Simulation summary

| Formula | Space group | Case | Functional | Remark | Result |
|---|---|---|---|---|---|
| DyPSe₃S | P1̄ | dysprosium self-interstitial, in the growth limit that most favours this defect | r²SCAN+rVV10 with HSE06 band edges | further charges may be stable | formation energy for E_F in the middle of the band gap 2.52 eV |
| ML Sb₂Te₃ supported on Tl(0001) | - | - | r²SCAN+rVV10 with HSE06 band edges | this method failed a lab check: a barrier's change between two contacts, against spectra | Schottky barrier Φ_n -0.329 eV; Schottky barrier Φ_p 1.063 eV |
| CaMg₂SbAs | P3m1 | at T = 600 K | r²SCAN+rVV10 | - | median free path of the heat carriers 17 nm; κ-weighted median phonon speed 2.5 km s⁻¹; median relaxation time τ of the heat carriers 5.8 ps |
| HgPbZnCdS₄ | Cm | - | r²SCAN | - | hole effective mass m_h* harmonically averaged over directions 1.179 m₀ |
| CdHgZnSe₃ | Cm | (010) facet, 8.4 Å thin film | HSE | - | surface energy σ 0.25 J/m^2 |
| Y₂RuZn₂ | I4/mmm | - | HSE | - | calculated band gap 0.00 eV |
| Rb3Sc2PuSe6 | C2/m | - | r²SCAN+rVV10 | - | electron band mass 11.00 m₀ |
| Y₂Se₃ | Fddd | vacancy on the yttrium sublattice, at (0.12, 0.12, 0.38), Wyckoff 16g, synthesis conditions most conducive to this defect | r²SCAN+rVV10 with HSE06 band edges | further charges may be stable | formation energy (charge +1, Fermi level at VBM) 2.50 eV; formation energy (charge -1, Fermi level at VBM) 3.90 eV; formation energy (charge -2, Fermi level at VBM) 4.65 eV; formation energy (charge -3, Fermi level at VBM) 5.71 eV |
| SrRh₂GaSi | P4/nmm | - | r²SCAN | - | 3p-projected electron count per Si site in the occupied bands 2.9; occupied Si 3p band center relative to the Fermi level -3.70 eV |
| AuHfN | Pmmn | - | r²SCAN | metallic, and in good metals electrons carry most of the heat | Pugh's ductility index (B/G) 3.11; longitudinal sound velocity v_L 3.88 km s⁻¹; S-wave velocity V_S 1.84 km s⁻¹; average sound velocity 2.07 km s⁻¹; Debye characteristic temperature 245 K; κ_L,min 0.66 W/(m·K) |
| ordered ZnIn₀.₅Ga₁.₅O₄ | R3̄m | - | MACE-MPA-0 (machine-learned potential) | - | heat of formation -1.85 eV per atom |
| La4RuGe | C2/c | - | r²SCAN | - | plasma energy 2.08 eV; root mean square (RMS) electron velocity on the Fermi surface 2.64 ×10⁵ m/s; ρλ 32.2 ×10⁻¹⁶ Ω m²; smallest principal plasma frequency 1.66 eV; ω_p,max 2.48 eV; best-axis ρλ 23.5 ×10⁻¹⁶ Ω m² |